Al_Si in orthorhombic distrontium silicide [Pnma, #62] was studied in r²SCAN with HSE06 band edges, where its emission width at 300 K (hole capture at charge -1) equals 0.23 eV.

Within r²SCAN with HSE06 band edges, Te on Sb's site in SrAl2Sb2O7 [R32] is found to have an emission width at 300 K (hole capture at charge 0) of 0.69 eV.

Within r²SCAN with HSE06 band edges, La_Ga in GaN (gallium nitride) is found to have an emission width at 300 K (electron capture at charge +1) of 0.42 eV.

Eu_Y in YSeF (yttrium fluoroselenide) [P21/m, #11] (at (0.54, 0.25, 0.37) on a 2e lattice site) was studied in r²SCAN with HSE06 band edges, where its emission width at 300 K (electron capture at charge 0) equals 0.33 eV.

N on Al's site in Al7BN8 [Cm] (site 4b at 0.26 0.25 0.51) was studied in r²SCAN with HSE06 band edges (remark: further charges may be stable), where its emission width at 300 K (electron capture at charge +1) equals 0.70 eV.

Within r²SCAN with HSE06 band edges, H_i in In(SeO3)(OH) [P-1, #2] is found to have an emission width at 300 K (hole capture at charge 0) of 0.83 eV.

Zn_i in wurtzite zinc selenide [P63mc, #186] was studied in r²SCAN with HSE06 band edges (remark: further charges may be stable), where its emission width at 300 K (hole capture at charge +1) equals 0.37 eV.

F_S in Ge4SeS3 [P-1, #2] (2i position, fractional coordinates 0.3, 0.81, 0.85) was studied in r²SCAN+rVV10 with HSE06 band edges, where its emission width at 300 K (electron capture at charge 0) equals 0.26 eV.